DFT results

Crystal	Space group	Theory	Result
sodium hydrosulfide	P4/nmm, No. 129	r2SCAN+D4	conventional cell volume (6 atoms) 113.3 Å³
Sn2Cu5S7	C2	WC	conventional cell volume 543.3 Å³; number of formula units Z 2
In$_5$P$_2$Bi$_3$	I-4m2, No. 119	r²SCAN	conventional cell volume 658.7 Å³; number of atoms in the cell 20
sodium	Im-3m, No. 229	PBEsol	conventional cell volume (2 atoms) 72.63 Å³